According to r2SCAN+rVV10, RbLi2CuS2 (I4/mmm) has a unit cell volume of 256.8 Å³, a number of atoms in the cell of 12 and a volume per atom of 21.40 Å³.
According to r2SCAN+rVV10, Sc5Se6S2 (P4_332, cubic) has a unit cell volume (Z = 4) of 1237 Å³.
According to vdW-DF-cx, GaAlSb2 (R3m, rhombohedral) has a unit cell volume (hexagonal axes) of 360.1 Å³, a number of formula units Z of 3 and a volume per atom of 30.01 Å³.
At the r²SCAN level, CaMn2Si2 (I4/mmm, tetragonal) shows a unit cell volume of 175.8 Å³ and a number of atoms in the cell of 10.
At the CHGNet 0.3.0 (machine-learned potential) level, Pb3Sn2SeTe4 (Imm2) shows a unit cell volume (Z = 2) of 668.1 Å³.
At the GGA-PBE level, cuprite-structure Ag2O shows a unit cell volume (6 atoms) of 113.1 Å³.
At the GGA-PBEsol level, Sc6Zn5Si (Cmmm, orthorhombic) shows a unit cell volume (Z = 2) of 426.7 Å³.
According to r2SCAN+D3(BJ), MoRh6Ga (P4/mmm) has a unit cell volume (Z = 1) of 109.7 Å³.
At the r²SCAN level, TcNi3 (Pm-3m, cubic) (remark: doubtful) shows a unit cell volume (4 atoms) of 46.82 Å³.
At the GGA-PBEsol level, Rb2ZnGeS4 (I-42m, tetragonal) shows a unit cell volume of 390.4 Å³ and a number of atoms in the cell of 16.
According to r2SCAN+rVV10, RaAg2BiSb (P4/nmm) has a unit cell volume (10 atoms) of 285.6 Å³.
According to r²SCAN, Ba3SrH6N2Se12 (P-6) has a unit cell volume of 576.1 Å³ and a number of formula units Z of 1.
At the PBE+U level, Pb3VO4F (I4/mcm, tetragonal) shows a unit cell volume (Z = 4) of 574.6 Å³ and a volume per atom of 15.96 Å³.
At the PET-OMat-S (machine-learned potential) level, PdBiSb (P-1, triclinic) shows a unit cell volume (6 atoms) of 149.5 Å³.
At the GGA-PBEsol level, KTl (P6_3/mmc, hexagonal) shows a unit cell volume of 305.3 Å³ and a number of atoms in the cell of 8.
At the r²SCAN level, Mg2Au6Zn (P4_2/mnm, tetragonal) shows a unit cell volume (Z = 2) of 304.2 Å³.